Simulation summary

Q: What does r2SCAN, from the optical spectrum give for Bi₄CuLa₂ [P4̄m2]?
A: The free-carrier plasma energy is 4.86 eV.

Q: What does r2SCAN, from the optical spectrum give for WV₇ [R3̄m]?
A: The free-carrier plasma energy is 4.09 eV.

Task: estimate the r2SCAN, from the optical spectrum result for ordered Na₀.₅Li₁.₅CuSn [P3m1].
Answer: free-carrier plasma energy 4.89 eV

Q: What does r2SCAN, from the optical spectrum give for CuCo₂Ge₂ [Pmma]?
A: The free-carrier plasma energy is 4.77 eV.